Computed values

We ran DFT (PBEsol) on Ge2LaNiRu (space group I-4m2) and found that its volume of the unit cell (Z = 2) is 176.0 Å³. When CaO2Pd (space group P4/mmm) is calculated with r²SCAN+rVV10, the volume of the unit cell (Z = 1) is 50.00 Å³. We ran r²SCAN+rVV10 on S4SiZn2 (space group I-4) and found that its volume of the unit cell (Z = 2) is 275.4 Å³. When AgAuF7Ni2 (space group Imma) is calculated with PBE+U, the volume of the unit cell is 599.7 Å³, the number of formula units Z is 4 and the volume per atom is 13.63 Å³. When CaO6Pb2Ru (space group R-3) is calculated with HISS, the volume of the unit cell (hexagonal axes) is 406.5 Å³, the number of atoms in the cell is 30 and the volume per atom is 13.55 Å³. We ran PET-OMat-S (machine-learned potential) on As3BiCa3P2Zn6 (space group P31m) and found that its volume of the unit cell (Z = 1) is 327.5 Å³. We ran DFT (PBEsol) on AlB2GaN4 (space group Amm2) and found that its volume of the unit cell (16 atoms) is 131.4 Å³. When CuHfNi2 (space group I4/mmm) is calculated with MACE-MPA-0 (machine-learned potential), the volume of the unit cell is 107.3 Å³ and the number of atoms in the cell is 8.